Simulation summary

We ran MN15-L on CsLiCdS2 [I-4m2] and found that its average electron effective mass is 0.29 m₀. When La2ZrTiSiGe [P222] (2 + 2 superlattice) is calculated with DFT-r2SCAN, the mass density is 5.918 g/cm3, the average nearest-neighbor distance is 2.905 Å, the a is 6.023 Å, the b is 8.037 Å, the lattice constant c is 12.00 Å and the average nearest-neighbor distance around Si (CN = 4) is 2.764 Å. We ran DFT (LDA) on Zr6IrSb2 [P-62m, #189] (remark: doubtful: it includes the strain energy of another functional's geometry) and found that its heat of formation is -0.73 eV atom⁻¹. When W3O6(P2O7) [P-62m, #189] is calculated with r²SCAN+rVV10, the total magnetic moment per atom is 0.00 Bohr magnetons per atom. We ran r²SCAN+rVV10 on a tetragonal PbClF(001)/tetragonal PrOI(001) stack and found that its work of separation per unit area is 0.34 J m-2, its smallest cross-interface atomic separation is 3.67 Å and its dipole potential step across the interface is 0.51 eV. When Ba5Se4Te [I4/m, #87] is calculated with DFT-PBEsol (remark: doubtful), the average electron effective mass is 0.39 m₀. We ran HSE06 + spin-orbit coupling on electrons in half-Heusler HfIrSb [F-43m] and found that its Seebeck coefficient S at T = 300 K and doping concentration 1e+18 cm⁻³ is -333 μV K⁻¹, its Seebeck coefficient S at T = 300 K and doping concentration 1e+19 cm⁻³ is -154 μV K⁻¹, its Seebeck coefficient S at T = 300 K and doping concentration 1e+20 cm⁻³ is -52 μV K⁻¹ and its Seebeck coefficient S at T = 300 K and doping concentration 1e+21 cm⁻³ is -69 μV K⁻¹. When interstitial germanium (Ge_i) diffusion in bixbyite scandium oxide (charge state +4) is calculated with DFT-r2SCAN, the ΔEm for 3D migration is 1.78 eV. We ran DFT-HSE06 on SiGeN2O [P1, #1] ((001) biaxial strain, ε∥ = +1.5%, ε⊥ = 0) and found that its lowest Γ-point phonon frequency excluding acoustic modes (imaginary reported as negative) is 152.8 1/cm. When Mg4PdGa3 [Pmm2, #25] is calculated with DFT-r2SCAN, the C11 is 59.4 GPa, the C12 is 61.8 GPa, the C13 is 39.6 GPa, the C22 is 108 GPa, the C23 is 46.4 GPa and the C33 is 131 GPa. We ran r²SCAN+rVV10 with HSE06 band edges on N_S in Sr2SnS4 [Ama2, #40] (on the 4b lattice site at 0.25, 0.07, 0.81) and found that its FWHM at 300 K of the luminescence from electron capture by a centre of charge 0 is 0.45 eV. When interstitial O in BaNiO2 [Cmcm] is calculated with DD-RSH-CAM, the charge-state transition level (2-/-) referenced to the VBM is 2.88 eV and the charge-state transition level (2-/-) under the CBM is 1.68 eV. When Hf2CoAl3 [P6_3/mmc, #194] is calculated with DFT-r2SCAN, the Co–Al nearest-neighbor distance is 2.55 Å and the Hf–Al nearest-neighbor distance is 2.97 Å. We ran DFT-r2SCAN on Ba2PdAg [P4/mmm, #123] and found that its width of the hyperbolic region is 0.00 eV and its avg. Im ε_inter for λ from 800 to 2500 nm is 4.4. When Y2CoGa [Amm2, #38] is calculated with r²SCAN + spin-orbit coupling, the spin contribution to the magnetization is 0.10 T. We ran PBE0 on Ba8Zn7Tc(CO3)8F16 [P-6] (remark: the magnetic order is undecided) and found that its highest magnetic moment on any atom is 1.80 μ_B and its magnetization is 0.04 T.